First-principles data

Crystal & Space group & Case & Method & Remark & Result \\
\hline
rutile TiO2 & P42/mnm & vacancy of O next to a vacancy of Ti & r2SCAN & sensitive to the host's soft mode; the host may rearrange around v_O–v_Ti(0) & metastable (0/-1) level relative to the valence band maximum 0.36 eV \\
InGaZnO$_{4}$ (IGZO) & P2/m & In vacancy paired with Zn-site Li, an ordered alloy & r2SCAN & Li_Zn–v_In can rearrange into a lower defect & metastable (-2/-3) level relative to the valence band maximum 0.63 eV \\
AlAs (aluminum arsenide) & - & H interstitial paired with an As vacancy & HSE06 & - & metastable (+2/+1) level relative to the valence band maximum 1.09 eV; metastable (+2/+1) level's depth below the conduction band minimum 1.00 eV; metastable (+1/0) level relative to the valence band maximum 0.67 eV; metastable (+1/0) level's depth below the conduction band minimum 1.42 eV \\
zinc-blende CdTe & F-43m & Na on Cd's site next to a vacancy of Cd & r2SCAN & - & metastable (-1/-2) level relative to the valence band maximum 0.75 eV; metastable (-2/-3) level relative to the valence band maximum 0.86 eV \\
HfZrO$_{4}$ (HZO) & Pc & Zr-site Al paired with Zr-site Al, an ordered alloy & r2SCAN & the host may rearrange around Al_Zr–Al_Zr(0) & metastable (0/-1) level relative to the valence band maximum 0.94 eV \\
monoclinic hafnium oxide & P2$_{1}$/c & Li interstitial & r2SCAN & some electrons of Li_i(-1) may be the host's own & metastable (0/-1) level relative to the valence band maximum 4.65 eV \\